Calculated properties

| crystal | space group | method | remark | result |
|---|---|---|---|---|
| K4Cr3O6Br7 | P-1 | DFT-r2SCAN | - | cell volume (Z = 1) 516.8 Å³ |
| Rb3SbO3Se | R3c | r2SCAN+rVV10 | - | cell volume (hexagonal axes, Z = 6) 1226 Å³ |
| PtCo2Pd | P4mm | PET-OMat-S (machine-learned potential) | - | cell volume 53.07 Å³; number of atoms in the cell 4 |
| Ge$_2$HfSi$_6$W$_3$ | Cm | DFT-PBEsol | - | cell volume (24 atoms) 344.3 Å³ |
| Rb2NaZnCl5 | Cmc21 | r2SCAN+rVV10 | - | cell volume (36 atoms) 991.4 Å³ |
| Na2MnO3 | C2/m | CHGNet 0.3.0 (machine-learned potential) | not the ground state | cell volume 262.4 Å³; number of atoms in the cell 24 |
| FeSbO4 | F222 | CHGNet 0.3.0 (machine-learned potential) | - | cell volume (24 atoms) 312.5 Å³; volume per atom 13.02 Å³ |
| BiCaHMg | P4/nmm | LDA+SOC | - | cell volume 163.2 Å³; number of formula units Z 2 |
| V5W3Sn | Imm2 | PET-OMAD-S (machine-learned potential) | - | cell volume 265.1 Å³; number of atoms in the cell 18 |
| NaCl-type sodium hydride | - | DFT (LDA) | - | cell volume (Z = 4) 103.6 Å³; volume per atom 12.95 Å³ |
| L12-ordered CoPt$_3$ | - | r2SCAN+D4 | - | cell volume (4 atoms) 57.52 Å³; volume per atom 14.38 Å³ |
| AuITe$_2$ | Pmma | PET-OMat-S (machine-learned potential) | - | cell volume 257.9 Å³; number of formula units Z 2 |
| U$_2$W | I4/mmm | HSE03 | - | cell volume (Z = 2) 111.7 Å³ |
| fergusonite lutetium orthoniobate | C2/c | DFT-r2SCAN | - | cell volume (24 atoms) 284.6 Å³; volume per atom 11.86 Å³ |
| HgMgTe$_4$Zn$_2$ | Pm | DFT-PBEsol | - | cell volume (8 atoms) 246.3 Å³ |
| C$_4$GeSi$_3$ | Cm | DFT-PBE | - | cell volume 182.0 Å³; number of formula units Z 2 |
| Cu$_2$Zn | C2/m | PET-MAD-S 1.6 (machine-learned potential) | - | cell volume (Z = 4) 145.9 Å³ |
| CSi$_7$ | P$\bar{4}$3m | PET-OMAD-S (machine-learned potential) | - | cell volume (Z = 1) 137.5 Å³ |
| AgGa$_4$LaMg | P4/mmm | HSE12s | - | cell volume 151.0 Å³; number of formula units Z 1; volume per atom 21.57 Å³ |
| Fe$_2$NaS$_4$Tl | Cm | PET-OMat-S (machine-learned potential) | not the ground state | cell volume 358.4 Å³; number of formula units Z 2; volume per atom 22.40 Å³ |
| PbV2O6 | C2/m | DFT-HSE06 | - | cell volume (Z = 2) 297.5 Å³ |
| IrLiS$_2$ | P$\bar{3}$m1 | rev-vdW-DF2 | - | cell volume (4 atoms) 63.59 Å³ |
| ordered GaSb$_{0.125}$As$_{0.875}$ | F$\bar{4}$3m | DFT-r2SCAN | - | cell volume (64 atoms) 1503 Å³ |
| AuBa$_2$Sb | P4/mmm | DFT-PBEsol | - | cell volume 134.1 Å³; number of formula units Z 1; volume per atom 33.52 Å³ |